First-principles data

We ran HSEsol on tetragonal AuCsI$_3$ perovskite (space group I4/mmm) and found that its unit-cell volume (Z = 4) is 813.6 Å³.
When Hg$_4$Se$_3$Te (space group P-43m) is calculated with PET-OMat-S (machine-learned potential), the unit-cell volume is 258.5 Å³ and the number of atoms in the cell is 8.
We ran PET-MAD-S 1.6 (machine-learned potential) on BiLi$_3$Te$_4$ (space group I4/mmm) and found that its volume of the conventional unit cell (16 atoms) is 444.2 Å³ and its volume per atom is 27.76 Å³.
We ran r²SCAN+rVV10 on GeHgS$_4$Zn (space group I-4) and found that its unit cell volume (14 atoms) is 307.9 Å³.
We ran HSE06 on diamond-cubic Ge (space group Fd-3m) and found that its unit cell volume is 183.5 Å³ and its number of atoms in the cell is 8.
When Ga$_2$SSb (space group C2/m) is calculated with HSE06, the conventional cell volume is 165.7 Å³ and the number of formula units Z is 2.
We ran r²SCAN+rVV10 on La2Si3 (space group Imm2) and found that its cell volume V is 249.9 Å³ and its number of atoms in the cell is 10.
When GdO$_4$Zn$_3$ (space group P-3m1) is calculated with r2SCAN, the unit cell volume is 104.5 Å³, the number of formula units Z is 1 and the volume per atom is 13.06 Å³.
We ran r²SCAN+U on LiHg2TiF6 (space group P-1) and found that its conventional cell volume (Z = 2) is 359.8 Å³.
We ran r2SCAN on CuLa$_2$P$_4$Pd$_3$ (space group P-4m2) and found that its cell volume V is 177.8 Å³ and its number of formula units Z is 1.
When HfO$_6$Pb$_2$Ti (space group I4mm) is calculated with r²SCAN+SOC, the unit cell volume is 267.8 Å³ and the number of atoms in the cell is 20.
When B$_2$CoO$_6$Sn (space group R-3) is calculated with r²SCAN+rVV10, the cell volume V (hexagonal axes) is 285.6 Å³ and the number of formula units Z is 3.
We ran r2SCAN on MgAgAs-type AuPbY and found that its conventional cell volume is 313.9 Å³ and its number of atoms in the cell is 12.
When cubic perovskite potassium zinc trifluoride (space group Pm-3m) is calculated with RPBE, the volume of the conventional unit cell is 74.67 Å³ and the number of formula units Z is 1.
When Se$_2$SnZn (space group R3m) is calculated with rev-vdW-DF2, the volume of the unit cell (hexagonal axes) is 330.1 Å³ and the number of formula units Z is 3.
We ran HISS on Be$_2$F$_5$Rb (space group C2) and found that its unit cell volume (16 atoms) is 236.5 Å³.
When CdHgSTe (space group Pmm2) is calculated with PBE+D4, the unit cell volume is 121.2 Å³, the number of atoms in the cell is 4 and the volume per atom is 30.30 Å³.
We ran PET-OMAD-S (machine-learned potential) on PbHgS2 (space group R-3m) and found that its unit cell volume (hexagonal axes, Z = 3) is 273.1 Å³.
When Li6AsBi (space group P-6m2) is calculated with PET-OMat-S+D3(BJ) (machine-learned potential), the conventional cell volume is 137.0 Å³ and the number of atoms in the cell is 8.
When CdZn4STe4 (space group I-4) is calculated with r2SCAN, the unit cell volume is 552.7 Å³ and the number of atoms in the cell is 20.
When SbOI (antimonyl iodide) (space group P4/nmm) is calculated with PET-OMat-S+D3(BJ) (machine-learned potential), the cell volume (6 atoms) is 134.3 Å³.
We ran LDA on AgCuIn (space group P3m1) and found that its cell volume (Z = 2) is 96.05 Å³.
We ran PET-OMat-S (machine-learned potential) on CeRu2As2 (space group I4/mmm) and found that its cell volume V (10 atoms) is 183.3 Å³.
We ran r2SCAN on Cs2Cd2SPo2 (space group C2/m) and found that its cell volume is 559.4 Å³, its number of atoms in the cell is 14 and its volume per atom is 39.96 Å³.
When Hf$_2$N$_4$NbTi (space group I-4m2) is calculated with r2SCAN, the volume of the conventional unit cell (Z = 2) is 174.8 Å³ and the volume per atom is 10.93 Å³.
When Ba$_3$Cd (space group Cmcm) is calculated with r2SCAN, the unit cell volume (Z = 4) is 840.5 Å³ and the volume per atom is 52.53 Å³.
We ran optB88-vdW on GeSi$_5$TaTi$_2$ (space group C2) and found that its unit-cell volume (Z = 2) is 267.4 Å³ and its volume per atom is 14.86 Å³.
We ran r²SCAN+rVV10 on GeMn$_3$Te$_4$ (space group R-3m) and found that its volume of the conventional unit cell (hexagonal axes) is 591.8 Å³ and its number of formula units Z is 3.
When ScAu2Al (space group Fm-3m) is calculated with PBEsol, the cell volume V (Z = 4) is 275.7 Å³.
We ran LAK on half-Heusler CoSbZr and found that its unit cell volume (Z = 4) is 233.3 Å³ and its volume per atom is 19.44 Å³.
We ran r2SCAN on AmCO$_5$Rb (space group P6$_3$/mmc) and found that its unit cell volume (Z = 2) is 241.0 Å³.
We ran r2SCAN on CdClO$_2$Sb (space group P2$_1$/m) and found that its cell volume V (10 atoms) is 181.5 Å³.